First-principles data

| Compound | Space group | Method | Result |
|---|---|---|---|
| Ta4ZrC4 | I4/m | r²SCAN | conventional cell volume (18 atoms) 228.0 Å³; volume per atom 12.67 Å³ |
| Sb2Te3 | #166 | SevenNet-0+D3(BJ) (machine-learned potential) | cell volume (hexagonal axes, 15 atoms) 470.2 Å³ |
| hafnium titanium vanadium nitride HfTiVN3 | #15 | PBE | cell volume V (Z = 4) 244.0 Å³ |
| copper gallium telluride CuGaTe2 | #166 | PBE | unit cell volume (hexagonal axes, 12 atoms) 276.2 Å³ |
| PbAs2O6 | P-31m | r²SCAN+rVV10 | unit cell volume 113.2 Å³; number of atoms in the cell 9; volume per atom 12.58 Å³ |
| BaCd4Se2S3 | P-4m2 | r²SCAN+rVV10 | conventional cell volume (Z = 1) 267.3 Å³ |
| magnesium chromium vanadium sulfide Mg2Cr3VS8 | #166 | r²SCAN | unit cell volume (hexagonal axes) 796.7 Å³; number of formula units Z 3 |
| Mo | #227 | BEEF-vdW | cell volume V (24 atoms) 396.4 Å³ |
| Si5GeN8 | Cc | PBEsol | volume of the unit cell 605.4 Å³; number of atoms in the cell 56 |
| Ru-Al compound RuAl3 | #136 | PBEsol | cell volume (Z = 4) 274.7 Å³ |
| mercury zinc selenide Hg4ZnSe5 | #119 | PBE+D3 | unit cell volume 573.9 Å³; number of formula units Z 2 |
| barium zirconium niobium oxide Ba2ZrNbO6 | #123 | PBEsol | cell volume V 140.6 Å³; number of formula units Z 1 |
| Ta2Nb2W4BC3 | #8 | r²SCAN | unit cell volume 318.3 Å³; number of atoms in the cell 24 |
| manganese gold selenide MnAuSe2 | #166 | r²SCAN | volume of the conventional unit cell (hexagonal axes) 279.2 Å³; number of formula units Z 3; volume per atom 23.27 Å³ |
| Mg2GeO4 | P4122 | r²SCAN | cell volume V (28 atoms) 288.4 Å³; volume per atom 10.30 Å³ |
| B2NP | #187 | PBE+D2 | cell volume V 46.73 Å³; number of atoms in the cell 4; volume per atom 11.68 Å³ |
| Ru-Fe-Ta compound Ru2FeTa | #225 | PBEsol | cell volume V (Z = 4) 227.5 Å³ |
| Ni-Fe-Cu compound Ni3Fe2Cu3 | #65 | r²SCAN | cell volume (16 atoms) 180.6 Å³ |
| barium molybdenum oxide Ba3MoO6 | #14 | r²SCAN | volume of the unit cell 337.8 Å³; number of formula units Z 2 |
| NaGeSb | R3m | MS2 | cell volume V (hexagonal axes, Z = 3) 247.0 Å³; volume per atom 27.44 Å³ |
| gallium aluminum antimonide Ga5AlSb6 | #146 | r²SCAN | unit cell volume (hexagonal axes) 1041 Å³; number of formula units Z 3 |
| Cd4MgZnSe5Te | #8 | HSE06 | unit-cell volume (24 atoms) 686.6 Å³; volume per atom 28.61 Å³ |
| SnGe2C4Si | #39 | r²SCAN | unit cell volume 398.2 Å³; number of atoms in the cell 32; volume per atom 12.44 Å³ |
| Sn2AsSe | #166 | optB86b-vdW | cell volume V (hexagonal axes, Z = 3) 304.5 Å³ |
| Zn2InPSe2 | #156 | r²SCAN+rVV10 | unit-cell volume 141.5 Å³; number of atoms in the cell 6; volume per atom 23.59 Å³ |
| Ta5Ge3 | I4/mcm | LDA | unit-cell volume (32 atoms) 509.8 Å³ |
| 1T-TiSe2 | #164 | r²SCAN+rVV10 | conventional cell volume 66.15 Å³; number of atoms in the cell 3 |
| CsAsS2 | #166 | MACE-MPA-0 (machine-learned potential) | conventional cell volume (hexagonal axes) 323.4 Å³; number of atoms in the cell 12 |
| Rb4H2O2BrCl | Pm | r²SCAN | conventional cell volume 253.3 Å³; number of formula units Z 1 |
| layered LiCoO2 | #166 | PBEsol | cell volume V (hexagonal axes) 94.80 Å³; number of atoms in the cell 12; volume per atom 7.900 Å³ |
| Cu-Ti compound Cu8Ti3 | #12 | SevenNet-0 (machine-learned potential) | unit-cell volume 286.7 Å³; number of atoms in the cell 22; volume per atom 13.03 Å³ |
| calcium mercury arsenide Ca3Hg2As4 | #12 | HSE06 | conventional cell volume 435.0 Å³; number of atoms in the cell 18 |